DFT results

At the r2SCAN's bands fitted to HSE06's (with spin-orbit coupling) level, Zr₇I₆Br₈ (R3) (temperature: 900, bands: hse06, doping: 19) shows a band gap of the bands used, in HSE06 with spin-orbit coupling, negative for an overlap of 1.00 eV.